Computed values

Ca2Si5N8 (space group Cc, no. 9) | r2SCAN with spin–orbit coupling | spin splitting ΔEVB 1 meV | SOC-induced conduction-band spin splitting 0.00 meV
BaAg2SnSe4 (space group I222, no. 23) | r2SCAN with spin–orbit coupling | spin splitting ΔEVB 0.00 meV | linear-in-k valence-band spin-splitting parameter 0.05 eV Å | SOC-induced conduction-band spin splitting 0.00 meV | k-linear conduction-band spin-splitting coefficient 0.05 eV Å
Ba3Zn2(BO3)3F (space group Pnma, no. 62) | r2SCAN with spin–orbit coupling | spin splitting ΔEVB 0.00 meV | linear-in-k valence-band spin-splitting parameter 0.00 eV Å | SOC-induced conduction-band spin splitting 0.00 meV | k-linear conduction-band spin-splitting coefficient 0.00 eV Å
RbAgLaBr5 (space group C2/c, no. 15) | r2SCAN with spin–orbit coupling | spin splitting ΔEVB 0.00 meV | linear-in-k valence-band spin-splitting parameter 0.00 eV Å | SOC-induced conduction-band spin splitting 0.00 meV | k-linear conduction-band spin-splitting coefficient 0.00 eV Å
K2Li2ThSe4 (space group C2/m, no. 12) | r2SCAN with spin–orbit coupling | spin splitting ΔEVB 0.00 meV | linear-in-k valence-band spin-splitting parameter 0.00 eV Å | SOC-induced conduction-band spin splitting 0.00 meV | k-linear conduction-band spin-splitting coefficient 0.00 eV Å
LiScCl4 (space group P2/m) | r2SCAN with spin–orbit coupling | spin splitting ΔEVB 0.00 meV | linear-in-k valence-band spin-splitting parameter 0.00 eV Å | SOC-induced conduction-band spin splitting 0.00 meV | k-linear conduction-band spin-splitting coefficient 0.00 eV Å
Na4TcN3 (space group Cc, no. 9) | r2SCAN with spin–orbit coupling | spin splitting ΔEVB 4 meV | SOC-induced conduction-band spin splitting 17 meV | k-linear conduction-band spin-splitting coefficient 0.13 eV Å
double perovskite Ca2GaTaO6 | r2SCAN with spin–orbit coupling | spin splitting ΔEVB 0.00 meV | linear-in-k valence-band spin-splitting parameter 0.00 eV Å | SOC-induced conduction-band spin splitting 0.00 meV | k-linear conduction-band spin-splitting coefficient 0.00 eV Å
ZrO2 (space group Pbca) | r2SCAN with spin–orbit coupling | spin splitting ΔEVB 0.00 meV | linear-in-k valence-band spin-splitting parameter 0.00 eV Å | SOC-induced conduction-band spin splitting 0.00 meV | k-linear conduction-band spin-splitting coefficient 0.00 eV Å
brucite Mg(OH)2 (space group P-3m1, no. 164) | r2SCAN with spin–orbit coupling | spin splitting ΔEVB 0.00 meV | linear-in-k valence-band spin-splitting parameter 0.00 eV Å | SOC-induced conduction-band spin splitting 0.00 meV | k-linear conduction-band spin-splitting coefficient 0.00 eV Å
Ba3LaTa3O12 (space group R3m, no. 160) | r2SCAN with spin–orbit coupling | spin splitting ΔEVB 0.00 meV | SOC-induced conduction-band spin splitting 0.00 meV | k-linear conduction-band spin-splitting coefficient 0.12 eV Å
C20H14F4O4 (space group P-1) | r2SCAN with spin–orbit coupling | spin splitting ΔEVB 0.00 meV | linear-in-k valence-band spin-splitting parameter 0.00 eV Å | SOC-induced conduction-band spin splitting 0.00 meV | k-linear conduction-band spin-splitting coefficient 0.00 eV Å
BiS2 (space group C2/m, no. 12) | r2SCAN with spin–orbit coupling | spin splitting ΔEVB 0.00 meV | linear-in-k valence-band spin-splitting parameter 0.00 eV Å | SOC-induced conduction-band spin splitting 0.00 meV | k-linear conduction-band spin-splitting coefficient 0.00 eV Å
Rb2Te2 (space group P-62m, no. 189) | r2SCAN with spin–orbit coupling | spin splitting ΔEVB 0.00 meV | SOC-induced conduction-band spin splitting 0.00 meV
K2ZnCr4O14·2H2O (space group P-1) | r2SCAN with spin–orbit coupling | spin splitting ΔEVB 0.00 meV | linear-in-k valence-band spin-splitting parameter 0.00 eV Å | SOC-induced conduction-band spin splitting 0.00 meV | k-linear conduction-band spin-splitting coefficient 0.00 eV Å
Na2Mo2O7 (space group Cmce, no. 64) | r2SCAN with spin–orbit coupling | spin splitting ΔEVB 0.00 meV | linear-in-k valence-band spin-splitting parameter 0.00 eV Å | SOC-induced conduction-band spin splitting 0.00 meV | k-linear conduction-band spin-splitting coefficient 0.00 eV Å
C8H2N10O9 (space group Fdd2, no. 43) | r2SCAN with spin–orbit coupling | spin splitting ΔEVB 0.00 meV | SOC-induced conduction-band spin splitting 0.00 meV
AgZnVO4 (space group I-4) | r2SCAN with spin–orbit coupling | spin splitting ΔEVB 77 meV | SOC-induced conduction-band spin splitting 0.00 meV
MgS2O6·6H2O (space group P-1) | r2SCAN with spin–orbit coupling | spin splitting ΔEVB 0.00 meV | linear-in-k valence-band spin-splitting parameter 0.00 eV Å | SOC-induced conduction-band spin splitting 0.00 meV | k-linear conduction-band spin-splitting coefficient 0.00 eV Å
Cs2CeCl6 (space group P-3m1, no. 164) | r2SCAN with spin–orbit coupling | spin splitting ΔEVB 0.00 meV | linear-in-k valence-band spin-splitting parameter 0.00 eV Å | SOC-induced conduction-band spin splitting 0.00 meV | k-linear conduction-band spin-splitting coefficient 0.00 eV Å
K5BrO6 (space group C2/m, no. 12) | r2SCAN with spin–orbit coupling | spin splitting ΔEVB 0.00 meV | linear-in-k valence-band spin-splitting parameter 0.00 eV Å | SOC-induced conduction-band spin splitting 0.00 meV | k-linear conduction-band spin-splitting coefficient 0.00 eV Å
KLiCdO2 (space group C2/m) | r2SCAN with spin–orbit coupling | spin splitting ΔEVB 0.00 meV | linear-in-k valence-band spin-splitting parameter 0.00 eV Å | SOC-induced conduction-band spin splitting 0.00 meV | k-linear conduction-band spin-splitting coefficient 0.00 eV Å
SrY2PtO6 (space group P2_1/c, no. 14) | r2SCAN with spin–orbit coupling | spin splitting ΔEVB 0.00 meV | linear-in-k valence-band spin-splitting parameter 0.00 eV Å | SOC-induced conduction-band spin splitting 0.00 meV | k-linear conduction-band spin-splitting coefficient 0.00 eV Å
PdC6N2H18Cl2 (space group C2/m, no. 12) | r2SCAN with spin–orbit coupling | spin splitting ΔEVB 0.00 meV | linear-in-k valence-band spin-splitting parameter 0.00 eV Å | SOC-induced conduction-band spin splitting 0.00 meV | k-linear conduction-band spin-splitting coefficient 0.00 eV Å